DFT results

intermetallic NiCu₂Au (P4/mmm) by r2SCAN meta-GGA -> convex hull distance ΔE_hull 78 meV/atom, cohesive energy (E_coh) 3.92 eV atom⁻¹, density of states at the Fermi energy 0.36 per eV per atom, unrenormalized Sommerfeld coefficient γ0 3.36 mJ/(mol K²), ρ 12.52 g/cm3, formation energy E_f calculated with spin–orbit coupling (SOC) 0.035 eV atom⁻¹
intermetallic Ca₃Pt₈Cu (R3m) by r2SCAN meta-GGA -> convex hull distance ΔE_hull 48 meV/atom, cohesive energy (E_coh) 5.40 eV atom⁻¹, density of states at the Fermi energy 0.61 per eV per atom, unrenormalized Sommerfeld coefficient γ0 17.2 mJ/(mol K²), ρ 13.32 g/cm3, formation energy E_f calculated with spin–orbit coupling (SOC) -0.746 eV atom⁻¹
Ba2PdAu3 (Pmm2) by r2SCAN meta-GGA -> convex hull distance ΔE_hull 18 meV/atom, cohesive energy (E_coh) 3.83 eV atom⁻¹, density of states at the Fermi energy 0.33 per eV per atom, unrenormalized Sommerfeld coefficient γ0 4.74 mJ/(mol K²), ρ 9.65 g/cm3, formation energy E_f calculated with spin–orbit coupling (SOC) -0.743 eV atom⁻¹
MgRh3B (Imm2) by r2SCAN meta-GGA -> convex hull distance ΔE_hull 72 meV/atom, cohesive energy (E_coh) 5.23 eV atom⁻¹, density of states at the Fermi energy 0.76 per eV per atom, unrenormalized Sommerfeld coefficient γ0 9.00 mJ/(mol K²), ρ 8.66 g/cm3